Calculated properties

We ran DFT-PBEsol on Pd3Ag (Pmm2) and found that its cell volume V (Z = 1) is 60.28 Å³.
When Na6CSe (Pmmm) is calculated with WC, the cell volume V (Z = 1) is 227.9 Å³.
We ran MACE-MPA-0 (machine-learned potential) on GaBAs2 (R3m) and found that its cell volume V (hexagonal axes) is 225.7 Å³ and its number of formula units Z is 3.
When Al2ScInN4 (P2/m) is calculated with DFT-PBEsol, the cell volume V is 80.67 Å³, the number of atoms in the cell is 8 and the volume per atom is 10.08 Å³.
We ran DFT-r2SCAN on TiRhGa (F-43m) and found that its cell volume V is 207.6 Å³, its number of formula units Z is 4 and its volume per atom is 17.30 Å³.
We ran PBEsol+U on K4Ag2SbBi (Amm2) and found that its cell volume V is 542.6 Å³, its number of formula units Z is 2 and its volume per atom is 33.91 Å³.
When CoF2 (P42/mnm) is calculated with PET-OMat-S (machine-learned potential), the cell volume V (6 atoms) is 72.67 Å³ and the volume per atom is 12.11 Å³.
We ran DFT-PBEsol on Ba2CaSb2 (P-3m1) and found that its cell volume V (5 atoms) is 196.9 Å³ and its volume per atom is 39.38 Å³.